Calculated properties

With r²SCAN, we obtain for MnCrB₂ (manganese chromium boride) (P2/c) (2/2 SL) an electronic density of states near the Fermi level (within about 0.4 eV) of 0.653 states/eV per atom, a spin polarization ratio near the Fermi energy of 32.89 % and a maximum spin magnetic moment on a single atom of 2.114 μ_B.
With r²SCAN, we obtain for orthorhombic neodymium(III) sulfide a Nd 5d PDOS per atom integrated over occupied states of 1.8, a S 3p PDOS per atom integrated over occupied states of 4.7 and a centroid of the occupied S 3p PDOS (E_VBM = 0) of -1.99 eV.
Calculations on Fm-3m Rb2PbCl6(111) on R-3m GeSb2Te4(0001) with r²SCAN+rVV10 yield an ideal work of separation (W_sep) of 0.25 J m-2, a minimum distance across the interface d_min of 3.69 Å and a potential step due to the interface dipole of 0.97 eV.
With r²SCAN, we obtain for HfFe4Al (F-43m) a mean atomic volume of 13.4 Å³/atom.
With r²SCAN, we obtain for intermetallic Mg₄Pd₂CuAu (R3̄m) a spectral extent of optical hyperbolicity of 0.00 eV and an average imaginary part of the interband relative permittivity (800–2500 nm) of 18.
Calculations on substitutional La on the Ba site in BaMgO₂ (barium magnesium oxide) (P4/nmm) with HSE06 yield a (+1/0) CTL above the VBM of 4.17 eV and a (+1/0) CTL below the CBM of 0.02 eV.
With r²SCAN, we obtain for V8CrMn2 (C2/m) a V 3d PDOS per atom integrated over occupied states of 4.0, a barycentre of the filled part of the V 3d band referenced to the Fermi energy of -1.49 eV, a Cr 3d PDOS per atom integrated over occupied states of 5.3, a barycentre of the filled part of the Cr 3d band referenced to the Fermi energy of -1.56 eV, a Mn 3d PDOS per atom integrated over occupied states of 5.8 and a barycentre of the filled part of the Mn 3d band referenced to the Fermi energy of -2.35 eV.
With DD-RSH-CAM, we obtain for β-boron oxide a theoretical band gap of 12.96 eV. Measurements on B2O3 (amorphous) find an optical gap of 7.2 eV (UV absorption edge).